Computed values

compound & space group & system & method & result \\
\hline
tetragonal Al$_4$BaZn$_9$ & I4/mcm & - & r2SCAN meta-GGA & states at the Fermi level per eV per atom of its element (Ba 5d) 0.36; states at the Fermi level per eV per atom of its element (Zn 3d) 0.011; states at the Fermi level per eV per atom of its element (Al 3p) 0.26 \\
trigonal La$_5$O$_{15}$Ti$_4$ & P-3c1 & - & r2SCAN meta-GGA & magnetisation 0.040 T; spin polarisation at Fermi level 88 % \\
SiO$_2$(100) (P4$_1$2$_1$2)/Ba$_2$BiSbO$_6$(11-20) interface & - & - & r²SCAN+rVV10 & shortest distance across 1.61 Å \\
tetragonal MgRu$_2$Sc$_3$ & P4/mmm & (001) surface, outermost layer Mg, subsurface Sc & r2SCAN meta-GGA & work function 3.28 eV \\
tetragonal Cl$_{12}$Rb$_4$RhTe & P4/mmm & - & r²SCAN+rVV10 & volume 27.3 Å³/atom \\
orthorhombic Ir$_3$Sr$_3$Zn & Cmcm & - & r2SCAN meta-GGA & states at the Fermi level per eV per atom of its element (Sr 4d) 0.21; states at the Fermi level per eV per atom of its element (Ir 5d) 0.80; states at the Fermi level per eV per atom of its element (Zn 3d) 0.019 \\
tetragonal Co$_6$Pd & I4/mmm & - & r²SCAN+rVV10 & net moment 1.66 μB/atom \\
tetragonal ordered HfGe$_{0.6}$Si$_{0.4}$O$_4$ & I-4 & - & r2SCAN meta-GGA & energy of formation -3.04 eV/atom \\
tetragonal ordered LiZrPtGa$_{0.5}$Al$_{0.5}$ & P-4m2 & - & r2SCAN meta-GGA & mean Bader charge (Li) 0.83 e; mean Bader charge (Zr) 1.56 e; mean Bader charge (Pt) -2.91 e; mean Bader charge (Ga) -0.22 e; mean Bader charge (Al) 1.26 e \\
chalcopyrite AgGaS2 & I-42d & interstitial S & DD-RSH-CAM & zero phonon line (electron capture at charge +1) 2.14 eV; relaxation energy (electron capture at charge +1) 0.39 eV; mean phonon energy (electron capture at charge +1) 44 meV; lower bound on the Huang Rhys factor (electron capture at charge +1) 8.8; classical barrier to nonradiative capture (electron capture at charge +1) 1.99 eV; emission peak if radiative (electron capture at charge +1) 1.75 eV \\
Ca3TeO6 & R-3 & at 300 K & r2SCAN meta-GGA & cubic forces at classical thermal displacements percent of harmonic 14; four phonon percent of heat carrying phonons scattering 3; tunnelling percent of conductivity 4 \\
tetragonal Mg$_4$RhZn & I422 & - & r²SCAN-L & net moment 0.00 μB/atom \\